First-principles data

Ca migration by the interstitial mechanism in CaTa4O11 (P6322) (charge: 2, path: the easiest) was studied in r2SCAN on a learned potential's paths, where its diffusion energy barrier equals 1.74 eV.
Within RPA+ on r2SCAN's orbitals, Fᵢ diffusion in ZnSe (q=-1) (remark: this method missed its lab check) is found to have an energy barrier for migration in three dimensions of 1.29 eV.
Gaᵢ diffusion in corundum Al₂O₃ (q=+1) was studied in RPA+ on r2SCAN's orbitals (remark: this method missed its lab check), where its energy barrier for migration in three dimensions equals 1.86 eV.
Within DFT-HSE06, Moᵢ diffusion in polar orthorhombic HfO₂ (Pca2₁) (q=+2) (remark: If the spin changes on the way, to 2 unpaired electrons, the barrier in r2SCAN could be as low as 2.79 eV; If the spin changes on the way, to 2 unpaired electrons, the barrier in HSE06 could be as low as 2.98 eV) is found to have an Em along [1 0 0] of 3.16 eV.
Vacancy-assisted diffusion of substitutional La on Ga sites in GaP (q=-3) was studied in DFT-HSE06 (remark: The r2SCAN search in 216 sites also met a path whose top is at only about 2.2 eV), where its 3D migration energy barrier Em equals 2.85 eV.
Within DFT-HSE06, F migration by the interstitial mechanism in Ga2O3 (β-phase, charge -1) (remark: this method missed its lab check) is found to have an Em along [0 1 0] of 0.54 eV.
Within DFT-HSE06, Alᵢ diffusion in InP (q=+3) is found to have an energy barrier for migration in three dimensions of 1.69 eV.
Vacancy-assisted diffusion of substitutional Cl on O sites in rhombohedral LaAlO₃ (R-3c) (q=+1) was studied in DFT-r2SCAN (remark: The final single points moved r2SCAN's barrier by +0.20 eV, so it depends on the k-points, or on which electronic state a run finds), where its migration energy barrier E_mig (for transport at least along [1 1 0]) equals 3.42 eV and its peak energy of the highest guest-atom jump equals 3.40 eV.
Co migration by the interstitial mechanism in YF3 (Pnma) (orthorhombic, charge 0, unpaired electrons: 1) was studied in DFT-r2SCAN, where its Em along [0 1 0] equals 0.23 eV and its upper-bound migration barrier for 3D percolation equals 0.79 eV.
Fᵢ diffusion in α-quartz SiO₂ (q=-1) was studied in RPA+ on r2SCAN's orbitals (remark: this method missed its lab check), where its Em along [0 0 1] equals 0.27 eV.
Kᵢ diffusion in Ge (q=+1) was studied in DFT-r2SCAN, where its energy barrier for migration in three dimensions equals 1.36 eV.
Within DFT-HSE06, Zn migration by the interstitial mechanism in Si3N4 (β-phase, charge 0) (remark: this method missed its lab check) is found to have an Em along [0 0 1] of 0.02 eV.
Within r2SCAN on a learned potential's paths, V_Al migration in TiAl₂ (I4₁/amd) (path: the easiest) is found to have a diffusion energy barrier of 1.06 eV.
Vacancy-assisted diffusion of substitutional P on N sites in GaN (q=+1) was studied in DFT-r2SCAN, where its 3D migration energy barrier Em equals 4.38 eV and its peak energy of the highest guest-atom jump equals 3.71 eV.
Within CCSD(T) embedded in RPA+, V_S migration in rock-salt SrS (q=+2) (remark: not checked against measurements) is found to have a hopping barrier ΔEm for the shortest site-to-site jump (4.27 Å) of 1.89 eV.
Within RPA+ on r2SCAN's orbitals, F migration by the vacancy mechanism in SrF2 (fluorite-type, charge +1) is found to have a hopping barrier ΔEm for the shortest site-to-site jump (2.90 Å) of 0.37 eV.